DFT results

Bi₂SrO₆ (P3̄1m), vacancy on the O sublattice (V_O), at the chemical potentials of the host's decomposition phases
functional: r²SCAN with HSE06 band edges
defect formation energy at mid-gap: 1.15 eV

Sn₂Ru₂CaB (P4/mmm)
functional: r²SCAN
avg. Bader charge (Ca): 1.40 e
avg. Bader charge (Ru): -0.49 e
avg. Bader charge (Sn): -0.08 e
avg. Bader charge (B): -0.26 e

CaHAt (P4/nmm)
functional: r²SCAN+rVV10
shortest Ca–H bond length: 2.35 Å
shortest Ca–At bond length: 3.34 Å

PtFeV (Cmcm)
functional: r²SCAN
ħω_p: 3.50 eV
Fermi velocity v_F (rms): 3.27 ×10⁵ m/s
λ × ρ_0: 13.9 ×10⁻¹⁶ Ω m²
minimum plasma energy ħω_p: 1.51 eV
maximum plasma energy ħω_p: 4.66 eV
resistivity × MFP along the best axis: 7.83 ×10⁻¹⁶ Ω m²

Zn₂HgCl₆ (C2/c)
functional: r²SCAN+rVV10
avg. Bader charge (Hg): 0.94 e
avg. Bader charge (Zn): 1.18 e
avg. Bader charge (Cl): -0.55 e

Sr₆TeSe₃S₂ (C2/m)
functional: r²SCAN+rVV10 and r²SCAN
strongest IR peak position: 167 cm^-1
IR intensity of the most intense mode: 427 km/mol
total IR intensity: 2936 km/mol
frequency of the highest polar LO mode: 245 cm^-1

ScHfGa6 (P4/mmm)
functional: r²SCAN
Hf quadrupolar coupling constant C_Q (absolute value): 273 MHz
position of the highest-frequency peak in the hafnium NQR spectrum: 58.5 MHz

Ru₂MgBaO₈ (P3̄)
functional: r²SCAN
net spin moment: 0.00 μB per atom

Sn₃Rh₂RuMg₃ (P6̄2m), neutral Mg self-interstitial (Mgᵢ), 27-atom cell, μ_i = μ_i(pure element)
functional: rVV10
remark: doubtful: it includes the strain energy of another functional's geometry
formation energy: 2.07 eV

Mn₃Ti₂Si (P6₃/mmc), (101̄0) surface plane, 12.2 Å thick film
functional: GGA-PBEsol
WF: 4.40 eV

WC-type hafnium monosulfide
functional: r²SCAN
enthalpy of formation: -1.69 eV/atom

Cs6SnCl8 (R-3)
functional: r²SCAN+rVV10
enthalpy of formation: -2.10 eV/atom

Ni₄CoLa (Cmmm), (131) surface plane
functional: r²SCAN
surface formation energy: 1.76 J/m^2

Ni₄Ti₃As₄ (P4̄3m)
functional: r²SCAN
volume: 15.6 A^3/atom

WYO₄ (I4₁/a)
functional: r²SCAN
enthalpy of formation: -2.90 eV/atom

V₇NbO₈ (I4̄2m), (001) surface plane
functional: r²SCAN
remark: may be polar
surface formation energy: 1.33 J/m^2